First-principles data

r²SCAN+SOC gives CsMgAuTe₂ (cesium magnesium gold telluride) (Cmme, No. 67) a mean electron effective mass of 0.39 m_e.